First-principles data

| Formula | Symmetry | Case | Functional | Remark | Azimuthally averaged tensile surface stress [N/m] |
|---|---|---|---|---|---|
| PtNi(001) slab | C2/m | top layer Ni, then Pt | r2SCAN meta-GGA | - | 1.0 |
| InPd2Sr5(001) slab | I4/mcm | top layer a half layer of In, then 2 Sr | r2SCAN meta-GGA | - | 0.0 |
| SiTe3 | Pnma | (001) surface, ending in SiTe3 over SiTe3 | r2SCAN+rVV10 | - | 0.0 |
| η2-AlCu(010) slab | - | top layer AlCu, then AlCu | r2SCAN meta-GGA | - | 2.7 |
| CaZnSn | P63/mmc | (10-10) surface, ending in Zn (out of ZnSn) over Sn (out of ZnSn) and 2 Ca | r2SCAN meta-GGA | - | 0.0 |
| Zr3C2O(131) slab | C2/m | top layer Zr3C2O, then Zr3C2O | r2SCAN meta-GGA | - | 2.7 |
| Ga2ZnIrSc4(11-20) slab | R-3m | top layer Ga2ZnIrSc4, then Ga2ZnIrSc4 | r2SCAN meta-GGA | - | 1.7 |
| Sr2MgReO6 | I4/m | (101) surface, ending in half a plane of Mg over O | r2SCAN meta-GGA | - | -1.4 |
| CoNiAs4 | P2/m | (100) surface, ending in half a plane of Ni over As | r2SCAN meta-GGA | - | 0.7 |
| Ta2Pr2O7Cl2(100) slab | C2/m | top layer Cl (out of OCl), then Pr, O (out of OCl) and O | r2SCAN meta-GGA | 4f levels left out | 1.0 |
| AlAu2Sr(100) slab | Pnma | top layer Au, then SrAu | r2SCAN meta-GGA | - | 0.6 |
| Ba2TaO4 | I4/mmm | (103) surface, ending in half a plane of O over O and Ba | r2SCAN meta-GGA | - | -0.4 |
| C10H12CdN4O4(010) slab | P-1 | top layer H, then C, 2 H and C | r2SCAN+rVV10 | - | 0.1 |
| Sc2Te5O13(001) slab | P-1 | top layer Te (out of TeO), then O (out of TeO) and O | r2SCAN+rVV10 | - | 0.0 |
| Ca2Fe(PO4)2·4H2O(001) slab | P-1 | top layer O, then OH | r2SCAN+U | - | 0.9 |
| SnFeRh2(001) slab | I4/mmm | top layer a half layer of FeSn, then 2 Rh | r2SCAN meta-GGA | - | 0.5 |
| AlB2-type YbB2(0001) slab | - | top layer a half layer of Yb, then 2 B | r2SCAN meta-GGA | - | 2.7 |
| CsNbB2O6 | Pmn21 | (110) surface, ending in B over 2 O | r2SCAN meta-GGA | - | -0.7 |
| BaTeS3(011) slab | Pnma | top layer S, then Ba | r2SCAN+rVV10 | - | 0.0 |
| YPd3S4 | Pm-3n | (100) surface, ending in half a plane of YPd2 over PdS4 | r2SCAN meta-GGA | - | -0.4 |
| MoNbO4(010) slab | Cmmm | top layer O, then NbMoO2 | r2SCAN+U | - | 0.5 |
| Al2CaGe2(0001) slab | P-3m1 | top layer Al, then Ge | r2SCAN meta-GGA | - | 0.1 |
| UO5Se(10-1) slab | P21/m | top layer Se (out of O2Se), then 2 O, 2 O (out of O2Se) and O | r2SCAN+rVV10 | - | 0.4 |
| NdP | Fm-3m | (100) surface, ending in NdP over NdP | r2SCAN meta-GGA | - | 1.1 |
| Cs(100) slab | Fm-3m | top layer a half layer of Cs, then Cs | r2SCAN meta-GGA | - | 0.0 |
| tetragonal Sn3Ru2(001) slab | - | top layer a half layer of Ru, then 2 Sn | r2SCAN meta-GGA | - | -0.2 |
| Mg4BaGe3(102) slab | P4/mmm | top layer Mg, then Ge | r2SCAN meta-GGA | - | 0.8 |